SrAg₉Sn₂ [R-3m] by r²SCAN → energy above the convex hull 105 meV per atom, cohesion energy 2.90 eV/atom, density of states at the Fermi level 0.28 per eV per atom, bare Sommerfeld coefficient 7.9 mJ/(mol K²), mass density 8.63 g/cm3, ΔHf (incl. SOC) -0.053 eV/atom
MoCrIr2 [Pmm2] by r²SCAN → energy above the convex hull 5 meV per atom, cohesion energy 6.13 eV/atom, density of states at the Fermi level 0.57 per eV per atom, bare Sommerfeld coefficient 5.40 mJ/(mol K²), mass density 15.56 g/cm3, ΔHf (incl. SOC) -0.291 eV/atom
Y5AgAl2 [I4/mcm] by r²SCAN → energy above the convex hull 34 meV per atom, cohesion energy 4.13 eV/atom, density of states at the Fermi level 0.74 per eV per atom, bare Sommerfeld coefficient 14.00 mJ/(mol K²), mass density 4.63 g/cm3
RbMgZnF₆ [Imma] by r²SCAN → energy above the convex hull 29 meV per atom, cohesion energy 3.85 eV/atom, density of states at the Fermi level 0.34 per eV per atom, bare Sommerfeld coefficient 7.11 mJ/(mol K²), mass density 3.63 g/cm3
IrZn3 [Pmmn] by r²SCAN → energy above the convex hull 9 meV per atom, cohesion energy 3.15 eV/atom, density of states at the Fermi level 0.33 per eV per atom, bare Sommerfeld coefficient 3.12 mJ/(mol K²), mass density 11.79 g/cm3, ΔHf (incl. SOC) -0.254 eV/atom
Sc₂Ni₂Sn [P4/mbm] by r²SCAN → energy above the convex hull 12 meV per atom, cohesion energy 4.72 eV/atom, density of states at the Fermi level 0.70 per eV per atom, bare Sommerfeld coefficient 8.25 mJ/(mol K²), mass density 6.44 g/cm3, ΔHf (incl. SOC) -0.594 eV/atom
Eu₂SnBr₆ [R-3m] by r²SCAN+rVV10 → energy above the convex hull 61 meV per atom, cohesion energy 3.67 eV/atom, density of states at the Fermi level 0.15 per eV per atom, bare Sommerfeld coefficient 3.15 mJ/(mol K²), mass density 4.78 g/cm3, ΔHf (incl. SOC) -1.760 eV/atom
Ni₇InSb₂ [I4/mmm] by r²SCAN → energy above the convex hull 116 meV per atom, cohesion energy 4.04 eV/atom, density of states at the Fermi level 0.47 per eV per atom, bare Sommerfeld coefficient 11.2 mJ/(mol K²), mass density 8.86 g/cm3, ΔHf (incl. SOC) -0.037 eV/atom
SrRuPF [P4/nmm] by r²SCAN → energy above the convex hull 0.0 meV per atom, cohesion energy 5.35 eV/atom, density of states at the Fermi level 0.24 per eV per atom, bare Sommerfeld coefficient 2.24 mJ/(mol K²), mass density 5.67 g/cm3
LaAg2Si2 [I4/mmm] by r²SCAN → energy above the convex hull 0.0 meV per atom, cohesion energy 4.29 eV/atom, density of states at the Fermi level 0.25 per eV per atom, bare Sommerfeld coefficient 2.90 mJ/(mol K²), mass density 6.90 g/cm3
Mg₈RhIn₅ [I-4] by r²SCAN → energy above the convex hull 93 meV per atom, cohesion energy 2.35 eV/atom, density of states at the Fermi level 0.34 per eV per atom, bare Sommerfeld coefficient 11.2 mJ/(mol K²), mass density 4.54 g/cm3
Co6NiRh [Amm2] by r²SCAN → energy above the convex hull 32 meV per atom, cohesion energy 4.79 eV/atom, density of states at the Fermi level 0.85 per eV per atom, bare Sommerfeld coefficient 16.08 mJ/(mol K²), mass density 9.47 g/cm3
NiCu3Ga [Cmcm] by r²SCAN → energy above the convex hull 107 meV per atom, cohesion energy 3.89 eV/atom, density of states at the Fermi level 0.36 per eV per atom, bare Sommerfeld coefficient 4.30 mJ/(mol K²), mass density 8.88 g/cm3
Ra₂LuCmO₆ [Fm-3m] by r²SCAN → energy above the convex hull 0.0 meV per atom, cohesion energy 5.84 eV/atom, density of states at the Fermi level 0.32 per eV per atom, bare Sommerfeld coefficient 0.91 ×10⁻⁴ k_B/K per atom, mass density 9.76 g/cm3, net magnetic moment 5 μB per formula unit
Zn5Ga2 [I4/mmm] by r²SCAN → energy above the convex hull 64 meV per atom, cohesion energy 1.80 eV/atom, density of states at the Fermi level 0.28 per eV per atom, bare Sommerfeld coefficient 4.55 mJ/(mol K²), mass density 7.27 g/cm3
BiNb₄Se₈ [Imm2] by r²SCAN → energy above the convex hull 98 meV per atom, cohesion energy 4.54 eV/atom, density of states at the Fermi level 0.38 per eV per atom, bare Sommerfeld coefficient 11.6 mJ/(mol K²), mass density 6.45 g/cm3, ΔHf (incl. SOC) -0.818 eV/atom
TiIrSn [Pnma] by r²SCAN → energy above the convex hull 261 meV per atom, cohesion energy 5.49 eV/atom, density of states at the Fermi level 0.55 per eV per atom, bare Sommerfeld coefficient 3.93 mJ/(mol K²), mass density 11.09 g/cm3, ΔHf (incl. SOC) -0.456 eV/atom
Mg₈CuIn₂ [Immm] by r²SCAN → energy above the convex hull 36 meV per atom, cohesion energy 2.10 eV/atom, density of states at the Fermi level 0.33 per eV per atom, bare Sommerfeld coefficient 8.6 mJ/(mol K²), mass density 3.44 g/cm3
Ca₂Mg₃Pt₂In [Cm] by r²SCAN → energy above the convex hull 28 meV per atom, cohesion energy 3.61 eV/atom, density of states at the Fermi level 0.51 per eV per atom, bare Sommerfeld coefficient 9.68 mJ/(mol K²), mass density 6.05 g/cm3, ΔHf (incl. SOC) -0.710 eV/atom
Ce3Ni2Sn7 [Cmmm] by r²SCAN → energy above the convex hull 0.0 meV per atom, cohesion energy 4.28 eV/atom, density of states at the Fermi level 0.42 per eV per atom, bare Sommerfeld coefficient 12.0 mJ/(mol K²), mass density 7.84 g/cm3
La₈RhAg₂ [C2/m] by r²SCAN → energy above the convex hull 36 meV per atom, cohesion energy 4.11 eV/atom, density of states at the Fermi level 1.10 per eV per atom, bare Sommerfeld coefficient 28.6 mJ/(mol K²), mass density 6.84 g/cm3
Mg₅AuIn₄ [P4/mmm] by r²SCAN → energy above the convex hull 11 meV per atom, cohesion energy 2.39 eV/atom, density of states at the Fermi level 0.38 per eV per atom, bare Sommerfeld coefficient 8.9 mJ/(mol K²), mass density 5.94 g/cm3, ΔHf (incl. SOC) -0.235 eV/atom
Ti₄InSnN₂ [P-6m2] by r²SCAN → energy above the convex hull 9 meV per atom, cohesion energy 5.43 eV/atom, density of states at the Fermi level 0.58 per eV per atom, bare Sommerfeld coefficient 10.88 mJ/(mol K²), mass density 6.58 g/cm3, ΔHf (incl. SOC) -1.183 eV/atom
MoRh₂Al₈ [Immm] by r²SCAN → energy above the convex hull 23 meV per atom, cohesion energy 4.73 eV/atom, density of states at the Fermi level 0.15 per eV per atom, bare Sommerfeld coefficient 3.8 mJ/(mol K²), mass density 5.20 g/cm3